First-principles data

formula & symmetry & system & theory & result \\
\hline
Zr2N & P42/mnm & - & r2SCAN meta-GGA & electrical resistivity of a square nanowire 8 nm wide at 300 K (r2SCAN, with any SOC correction) 22.3 μΩ cm; Drude relaxation time at 300 K (r2SCAN, with any spin-orbit correction) 11.3 fs; phonon-limited electrical resistivity at 77 K from the Ziman formula 2.68 μΩ cm; Drude plasma energy at the r2SCAN level, with any correction for the spin-orbit interaction 3.98 eV; d ln ρ$_e$-ph/dT at T = 300 K (r2SCAN, SOC-corrected where applicable) 0.420 % per K; r2SCAN electrical resistivity anisotropy ratio (max/min, including any SOC correction) 2.81 \\
orthorhombic Zr$_3$GaN & Cmcm & - & r2SCAN meta-GGA & electrical resistivity of a square nanowire 8 nm wide at 300 K (r2SCAN, with any SOC correction) 23.7 μΩ cm; Drude relaxation time at 300 K (r2SCAN, with any spin-orbit correction) 9.9 fs; electrical resistivity due to phonon scattering at 77 K in the Ziman approximation, using r2SCAN with any correction for spin-orbit interaction 4.40 μΩ cm; Drude plasma energy at the r2SCAN level, with any correction for the spin-orbit interaction 3.84 eV; d ln ρ$_e$-ph/dT at T = 300 K (r2SCAN, SOC-corrected where applicable) 0.380 % per K; r2SCAN electrical resistivity anisotropy ratio (max/min, including any SOC correction) 5.22 \\
ScZrGe4 & Pmmn & spin-orbit: if heavy & r2SCAN meta-GGA & electrical resistivity of a square nanowire 8 nm wide at 300 K (r2SCAN, with any SOC correction) 34.8 μΩ cm \\
NiCu7 & Fm-3m & - & r2SCAN meta-GGA & electrical resistivity of a square nanowire 8 nm wide at 300 K (r2SCAN, with any SOC correction) 15.5 μΩ cm; Drude relaxation time at 300 K (r2SCAN, with any spin-orbit correction) 44.9 fs; electrical resistivity due to phonon scattering at 77 K in the Ziman approximation, using r2SCAN with any correction for spin-orbit interaction 0.37 μΩ cm; Drude plasma energy at the r2SCAN level, with any correction for the spin-orbit interaction 6.26 eV; d ln ρ$_e$-ph/dT at T = 300 K (r2SCAN, SOC-corrected where applicable) 0.371 % per K; r2SCAN electrical resistivity anisotropy ratio (max/min, including any SOC correction) 1.00 \\